* SrMgCu₂Zn₂ (P3̄m1): optB88-vdW cell volume V 117.2 Å³, number of atoms in the cell 6
* InAlAsSb (Pm): DFT (PBEsol) cell volume V 228.5 Å³, number of formula units Z 2
* Hg₄S₃Se (P3m1): r2SCAN meta-GGA cell volume V 215.2 Å³, number of formula units Z 1
* LaS₃ (Cmcm): r2SCAN+D4 cell volume V 354.4 Å³, number of formula units Z 4